Computed values

When Mg2Ga2Se2S3 [P-3m1] is calculated with Meep, on r2SCAN with the gap of HSE06, the flat-lens zone efficiency at λ = 532 nm is 60 %.